compound; symmetry; method; result
barium rhodium silicide (BaRh₆Si₄); #187; r2SCAN with the coupling to phonons; Sommerfeld coefficient γ (r2SCAN, SOC-corrected where applicable) 10.33 mJ/(mol K²)
hafnium oxide (Hf₂O); #58; Eliashberg theory (on r2SCAN's linear response, with PBEsol's spin-orbit correction); "Sommerfeld coefficient γ (r2SCAN, SOC-corrected where applicable) 1.97 mJ/(mol K²); r2SCAN superconducting critical temperature from the anisotropic Eliashberg equations with any spin–orbit coupling (SOC) correction applied 0.0 K; EPC constant λ 0.22; Tc (isotropic Migdal–Eliashberg) 0.0 K; λep⟨(ħω)²⟩ in r²SCAN, including any correction for spin–orbit coupling 163 meV²; logarithmic average phonon frequency ω_log in r2SCAN, including any spin-orbit correction 19.9 meV"
platinum rhodium telluride (PtRhTe₃); #166; Eliashberg theory (on r2SCAN's linear response, with PBEsol's spin-orbit correction); "Sommerfeld coefficient γ (r2SCAN, SOC-corrected where applicable) 10.95 mJ/(mol K²); r2SCAN superconducting critical temperature from the anisotropic Eliashberg equations with any spin–orbit coupling (SOC) correction applied 2.6 K; electron-phonon coupling strength from r²SCAN with any correction for spin-orbit interaction 0.71; Tc from the isotropic Eliashberg equations using r2SCAN with any SOC correction applied 2.4 K; clean-limit London penetration depth (r2SCAN, with any spin-orbit correction) 66 nm; clean-limit coherence length (r2SCAN, with any SOC correction) 168 nm"
NiPtSi2; P21/m; Eliashberg theory (on r2SCAN's linear response, with PBEsol's spin-orbit correction); "Sommerfeld coefficient γ (r2SCAN, SOC-corrected where applicable) 5.43 mJ/(mol K²); r2SCAN superconducting critical temperature from the anisotropic Eliashberg equations with any spin–orbit coupling (SOC) correction applied 0.6 K; EPC constant λ 0.43; Tc (isotropic Migdal–Eliashberg) 0.6 K; clean-limit London penetration depth (r2SCAN, with any spin-orbit correction) 51 nm; coherence length ξ of the defect-free superconductor 908 nm"
intermetallic Nb₉Mo₇; #221; r2SCAN with the coupling to phonons; Sommerfeld coefficient γ (r2SCAN, SOC-corrected where applicable) 28.39 mJ/(mol K²)